Simulation summary

With M05, we obtain for C6H16I2N2Pd (C2/c) (at 1 GPa) a computed lowest direct band-gap energy E_dir of 3.499 eV. With r²SCAN, we obtain for YCo2As2 (yttrium cobalt arsenide) (P4/nmm) an interband contribution to ε_2 at 3 eV of 12 and an interband contribution to ε_2 at 5 eV of 11. With r²SCAN, we obtain for V12RuGe3 (Pmmm) a V 3d projected DOS at the Fermi level (states/eV per V atom) of 1.05, a Ru 4d projected DOS at the Fermi level (states/eV per Ru atom) of 0.33, a Ge 4s projected DOS at the Fermi level (states/eV per Ge atom) of 0.013 and a Ge 4p projected DOS at the Fermi level (states/eV per Ge atom) of 0.12. With HSE03, we obtain for intermetallic V2Pd5Pt (I4/mmm) (remark: not the ground state) a cell volume per atom of 14.8 Å^3/atom.